PBEsol run on orthorhombic Pt₄HfScSi₂ (space group Amm2, no. 38) finished: ΔHf = -1.14 eV atom⁻¹
r2SCAN run on Sr2Ga5Ge3 (space group P-4m2) finished: ħω_p = 5.41 eV, √⟨v_F²⟩ = 9.87 ×10⁵ m/s, bulk resistivity × electron mean free path = 18.2 ×10⁻¹⁶ Ω m², minimum plasma energy ħω_p = 1.33 eV, maximum plasma frequency = 6.56 eV, electrical resistivity times electron mean free path (ρ·λ) for transport along the best axis = 12.6 ×10⁻¹⁶ Ω m²
r2SCAN+rVV10 run on orthorhombic RbGe₃As₃ (space group Pnma, no. 62) finished: computed electronic band gap = 0.96 eV
r2SCAN run on Na2PbRu3O8 (space group R3m) finished: me* = 31.00 m_0
r2SCAN+rVV10 run on AlSb (110) (F4̄3m)/Ba₂BiSbO₆ (101̄4) (R3̄) interface finished: work of separation (WoS) = 1.38 J/m^2, smallest cross-interface atomic separation = 1.76 Å, interface dipole potential step ΔV = 0.84 eV
r2SCAN+rVV10 run on rhombohedral Sb₄Te₂Se (space group R3̄m, no. 166) finished: 5p-projected electron count per Te site in the occupied bands = 4.2, occupied Te 5p band centre relative to EF = -3.31 eV, 4p-projected electron count per Se site in the occupied bands = 4.5, occupied Se 4p band centre relative to EF = -3.62 eV
r2SCAN+rVV10 run on monoclinic TiMg₃Se₅ (space group P2₁/m, no. 11) finished: magnetization M = 0.00 μB per atom
r2SCAN run on orthorhombic MgBa₃GeN₄ (space group Pnna, no. 52) finished: ΔHf = -0.78 eV atom⁻¹
r2SCAN run on hexagonal PdIrMg₄Si₂ (space group P6̄m2, no. 187) finished: ħω_p = 4.88 eV, √⟨v_F²⟩ = 9.64 ×10⁵ m/s, bulk resistivity × electron mean free path = 20.5 ×10⁻¹⁶ Ω m², minimum plasma energy ħω_p = 0.69 eV, maximum plasma frequency = 5.96 eV, electrical resistivity times electron mean free path (ρ·λ) for transport along the best axis = 13.8 ×10⁻¹⁶ Ω m²
r2SCAN run on orthorhombic Zn₃Ni₈La₃ (space group Immm, no. 71) finished: 5d-projected electron count per La site in the occupied bands = 2.5, occupied La 5d band centre relative to EF = -2.63 eV, 4f-projected electron count per La site in the occupied bands = 0.2, occupied La 4f band centre relative to EF = -1.78 eV, 3d-projected electron count per Ni site in the occupied bands = 8.9, occupied Ni 3d band centre relative to EF = -1.83 eV
r2SCAN run on orthorhombic CdZnI₄ (space group P222₁, no. 17) (remark: without LO-TO splitting) finished: ω_max(Γ) = 185 cm-1
r2SCAN run on orthorhombic Al₃Ni₅ (space group Cmmm, no. 65) finished: ρλ product along the least favorable axis = 18.8 ×10⁻¹⁶ Ω m²